Calculated properties

Cs4Ni3O7 (C2) / r2SCAN+U / unit cell volume 561.4 Å³ / number of atoms in the cell 28 / volume per atom 20.05 Å³
tetragonal MnAlB₄ (I-4m2) / r²SCAN / unit cell volume (Z = 2) 96.36 Å³
rhombohedral ZnZrF₆ (R-3) / PBEsol / unit cell volume (hexagonal axes, Z = 3) 389.3 Å³
rutile TiO2 (P42/mnm) / rev-vdW-DF2 / unit cell volume (Z = 2) 63.06 Å³ / volume per atom 10.51 Å³